{"compound": "Tl2PbMgO6", "space_group": "R3", "method": "r2SCAN", "in-plane (ab) hole effective mass [m0]": 3.0, "c-axis hole mass m_h,c [m0]": 5.2}
{"compound": "AgUI6", "space_group": "P-31m", "method": "r²SCAN+rVV10", "in-plane (ab) hole effective mass [m0]": 2.6, "c-axis hole mass m_h,c [m0]": 1.4}
{"compound": "Cs3WF6", "space_group": "P4/mnc", "method": "r²SCAN+U", "in-plane (ab) hole effective mass [m0]": 30}
{"compound": "KBeVSe3", "space_group": "Cmcm", "method": "r2SCAN", "hole effective mass along the a axis [m0]": 0.45, "c-axis hole mass m_h,c [m0]": 2.4, "hole effective mass along b [m0]": 7.7}
{"compound": "BiNiCrO5", "space_group": "P-1", "method": "r²SCAN+U", "effective mass of holes at an angle of 13° to [011] [m0]": 2.3, "effective mass of holes at an angle of 6° to [11−1] [m0]": 3.5, "hole effective mass at 21° from the a* axis [m0]": 11}
{"compound": "Na3Nd(BO3)2", "space_group": "P21/c", "method": "r2SCAN", "hole band mass in a direction inclined at 11° to [100] [m0]": 2.5, "hole effective mass along b [m0]": 24, "hole effective mass m_h* at 11° from the (001) normal [m0]": 32}
{"compound": "Fr3(B12H12)Br", "space_group": "R-3m", "method": "r2SCAN", "in-plane (ab) hole effective mass [m0]": 1.9, "c-axis hole mass m_h,c [m0]": 2.1}
{"compound": "Tl3Sc3US8", "space_group": "R-3m", "method": "r²SCAN+rVV10", "in-plane (ab) hole effective mass [m0]": 8.2, "c-axis hole mass m_h,c [m0]": 11}
{"compound": "KZnScF6", "space_group": "Imma", "method": "r2SCAN", "hole effective mass along the a axis [m0]": 1.3}
{"compound": "Cu2MoSe4", "space_group": "P-42m", "method": "r²SCAN+rVV10", "in-plane (ab) hole effective mass [m0]": 0.95, "c-axis hole mass m_h,c [m0]": 1.1}
{"compound": "C33H34BLiN2O6", "space_group": "P1", "method": "r²SCAN+rVV10", "effective mass of holes at an angle of 10° to [111] [m0]": 6.7, "effective mass of holes at an angle of 14° to [1−10] [m0]": 18, "effective mass of holes at an angle of 8° to [10−1] [m0]": 30}
{"compound": "SrBiMnFeO6", "space_group": "R3", "method": "r²SCAN+U", "in-plane (ab) hole effective mass [m0]": 1.4, "c-axis hole mass m_h,c [m0]": 1.5}
{"compound": "Y3AlSe6", "space_group": "Cmc21", "method": "r²SCAN+rVV10", "hole effective mass along the a axis [m0]": 0.35, "c-axis hole mass m_h,c [m0]": 1.1, "hole effective mass along b [m0]": 15}
{"compound": "TlNbO4", "space_group": "P2/c", "method": "r2SCAN", "effective mass of holes at an angle of 16° to [10−1] [m0]": 1.3, "effective mass of holes at an angle of 13° to [101] [m0]": 2.5, "hole effective mass along b [m0]": 3.4}
{"compound": "Rb2Li14Sn3O14", "space_group": "Immm", "method": "r2SCAN", "hole effective mass along b [m0]": 3.9, "hole effective mass along the a axis [m0]": 7.9, "c-axis hole mass m_h,c [m0]": 8.1}
{"compound": "CaMoF6", "space_group": "R-3", "method": "r²SCAN+U", "in-plane (ab) hole effective mass [m0]": 27, "c-axis hole mass m_h,c [m0]": 13}